| crystal | symmetry | functional | remark | result |
|---|---|---|---|---|
| MgMn4S8 | F-43m, #216 | r2SCAN | - | unit cell volume 1007 Å³; number of formula units Z 4 |
| ScSnO2 | R-3m | SOGGA | - | unit cell volume (hexagonal axes) 175.8 Å³; number of formula units Z 3 |
| Hf4C2SbAs | P-6m2, #187 | PBEsol | - | unit cell volume 129.3 Å³; number of formula units Z 1; volume per atom 16.17 Å³ |
| TiRh2Al3 | P4/mmm, #123 | OFR2 | - | unit cell volume 84.46 Å³; number of atoms in the cell 6 |
| Mn3Sn | P6_3/mmc, #194 | PBE | - | unit cell volume 110.9 Å³; number of formula units Z 2 |
| HfTa2WC4 | R3m, #160 | PBEsol | - | unit cell volume (hexagonal axes) 264.8 Å³; number of atoms in the cell 24; volume per atom 11.03 Å³ |
| Mo2SSe3 | P-6m2 | GFN1-xTB (tight binding) | doubtful: it relaxed to a cell whose proportions differ from the given one's by over 8% | unit cell volume (12 atoms) 235.4 Å³; volume per atom 19.62 Å³ |
| Lu6WBi2 | P-62m, #189 | r2SCAN | - | unit cell volume (Z = 1) 242.4 Å³; volume per atom 26.93 Å³ |
| CaTiO3 | R-3, #148 | r2SCAN | - | unit cell volume (hexagonal axes, 30 atoms) 363.0 Å³ |
| AuAg | Pm-3m, #221 | PBEsol | - | unit cell volume (2 atoms) 33.74 Å³ |
| InAlB2N4 | P3m1, #156 | PET-OMat-S (machine-learned potential) | - | unit cell volume 150.8 Å³; number of formula units Z 2; volume per atom 9.422 Å³ |
| SrCuZnGaS4 | P3_1, #144 | r2SCAN | - | unit cell volume 511.0 Å³; number of atoms in the cell 24; volume per atom 21.29 Å³ |
| GaSnF7 | P-1, #2 | r2SCAN+U+rVV10 | - | unit cell volume (Z = 2) 208.6 Å³ |
| Nb3GeB | Cmcm, #63 | r2SCAN | - | unit cell volume 305.2 Å³; number of formula units Z 4; volume per atom 15.26 Å³ |
| Ba2RhNi2 | R-3m, #166 | r2SCAN | - | unit cell volume (hexagonal axes) 440.9 Å³; number of atoms in the cell 15 |
| In4GaAl2P7 | R3m | PBE | - | unit cell volume (hexagonal axes) 1007 Å³; number of atoms in the cell 42; volume per atom 23.97 Å³ |
| Ti2NbAl3 | P-3m1 | r2SCAN | - | unit cell volume (6 atoms) 97.92 Å³ |
| Au2CdSnS4 | I-42m, #121 | HISS | - | unit cell volume 381.6 Å³; number of formula units Z 2 |
| CeCu2Si2 | I4/mmm, #139 | SevenNet-0 (machine-learned potential) | - | unit cell volume (10 atoms) 163.4 Å³ |
| CeCuAl3 | Fmm2, #42 | r2SCAN | doubtful | unit cell volume (20 atoms) 379.9 Å³ |
| KAgCl2 | Pmn2_1, #31 | PBEsol | - | unit cell volume (8 atoms) 200.4 Å³ |
| Heusler Co2FeIn | - | revPBE | - | unit cell volume 218.1 Å³; number of atoms in the cell 16; volume per atom 13.63 Å³ |
| Mn2AlZn | P4/mmm, #123 | r2SCAN | - | unit cell volume (4 atoms) 54.57 Å³ |
| CuSbS2 | R-3m, #166 | PBEsol | - | unit cell volume (hexagonal axes, 12 atoms) 217.7 Å³; volume per atom 18.14 Å³ |
| Ho2NiAs2 | P63/mmc | r2SCAN | - | unit cell volume 201.7 Å³; number of formula units Z 2 |
| CePd2Al2 | P4/nmm, #129 | r2SCAN | - | unit cell volume 192.7 Å³; number of formula units Z 2; volume per atom 19.27 Å³ |
| GeSiC2 | P-6m2, #187 | PBE+D3(BJ) | - | unit cell volume (4 atoms) 59.67 Å³ |
| InSb | - | r2SCAN | - | unit cell volume 282.1 Å³; number of atoms in the cell 8 |
| TiVCrN3 | P-3m1, #164 | PET-OMat-S (machine-learned potential) | - | unit cell volume (Z = 2) 108.5 Å³; volume per atom 9.044 Å³ |
| AlGaSi2O6 | P31m | HSE06 | - | unit cell volume 113.5 Å³; number of formula units Z 1 |
| Pt2CoNiSi4 | Pm, #6 | MACE-MPA-0 (machine-learned potential) | - | unit cell volume 108.4 Å³; number of formula units Z 1 |
| MnSi6C5N2 | Pnnm, #58 | r2SCAN | - | unit cell volume (56 atoms) 585.2 Å³ |